Calculated properties

formula	space group	system	method	remark	result
MgNi$_2$B$_2$	I4/mmm	-	TM	-	formation energy -0.25 eV per atom
La$_7$Ga$_3$N$_2$	Cmmm	-	r2SCAN meta-GGA	-	interband ε2 (0.5 eV) 45; interband ε2 (0.75 eV) 36; interband ε2 (1 eV) 31; interband ε2 (1.25 eV) 36; interband ε2 (1.5 eV) 29; interband ε2 (2 eV) 19
CsK$_4$AuAs$_2$	P6$_3$/mmc	-	r²SCAN+rVV10	-	electrons per atom (filled shells, As 4s) 1.8; band centre from the valence band top (filled shells, As 4s) -9.35 eV; electrons per atom (filled shells, As 4p) 4.6; band centre from the valence band top (filled shells, As 4p) -0.89 eV
Mg$_3$CuAu$_4$	P4/mmm	-	r2SCAN meta-GGA	-	colour CIELAB (L*) 93; colour CIELAB (a*) 0.00; colour CIELAB (b*) 4; colour CIELAB (C*) 4
tetragonal Ba$_4$As$_2$O(110) on a rhombohedral BiI$_3$(01-12) substrate	-	-	r²SCAN+rVV10	-	work of separation 0.778 J/m²; shortest distance across 2.64 Å; interface dipole -2.79 eV
Pt3Sb2	P-3m1	-	HSE06 hybrid DFT	-	theoretical band gap 0.00 eV
Zr$_2$CoAs	Amm2	-	r2SCAN meta-GGA	-	states at the Fermi level 0.45 per eV per atom
ZrSnSe$_3$	R-3	-	rev-vdW-DF2	-	formation energy -0.92 eV per atom
Ba$_2$MgCdZn$_2$Se$_6$	C2/m	+1.6% biaxial strain in the (010) plane, other dimensions held	r2SCAN meta-GGA	-	lowest optical phonon at the zone centre (negative if imaginary) 37.74 cm⁻¹; mean electronic relative permittivity 5.904; long-wavelength refractive index (mean over directions) 2.430
Mg$_4$ScS$_5$	I4/mmm	-	r2SCAN meta-GGA	-	unscreened plasma energy of free electrons 2.57 eV; least unscreened plasma energy over polarisations 0.43 eV; interband onset 1.11 eV; sunlight absorbed by an opaque piece 77 %; daylight through a 10 nm film 89 %; width of hyperbolic range 0.77 eV
Y2Co2Zn	Immm	-	GGA-PBEsol	the magnetic order is undecided	magnetic moment 0.00 μB per atom
Mg$_{0.255}$Pb$_{0.745}$S	Fm-3m	substitutionally disordered alloy	r²SCAN+rVV10	-	mixing energy 53.2 meV/atom; interaction parameter 0.561 eV per shared site; density 6.60 g/cm³; volume above Vegard's law 2.0 %